First-principles data

MgCrO4 (space group Cmcm)
functional: DFT (r2SCAN)
unit-cell volume: 289.4 Å³
number of atoms in the cell: 24
volume per atom: 12.06 Å³

Yb2Fe17 (space group P63/mmc)
functional: DFT (r2SCAN)
unit cell volume (Z = 2): 521.0 Å³

BeCd2S2Se (space group I-4m2)
functional: DFT-PBEsol
cell volume: 261.2 Å³
number of formula units Z: 2

CdZn3S3Te (space group P3m1)
functional: DFT-PBEsol
unit-cell volume (8 atoms): 181.3 Å³

copper indium oxide (space group P3m1, no. 156)
functional: r2SCAN+D3(BJ)-ATM
unit cell volume (Z = 1): 54.54 Å³

RuNi<sub>3</sub>Ti<sub>3</sub>Al (space group R3m, no. 160)
functional: SevenNet-0 (machine-learned potential)
conventional cell volume (hexagonal axes, 24 atoms): 325.9 Å³

VFe<sub>4</sub>AlSi<sub>2</sub> (space group R-3m, no. 166)
functional: DFT-PBEsol
unit cell volume (hexagonal axes, Z = 3): 255.2 Å³

Ca<sub>8</sub>AgAu<sub>2</sub> (space group Cm, no. 8)
functional: DFT (r2SCAN)
volume of the conventional unit cell: 719.6 Å³
number of atoms in the cell: 22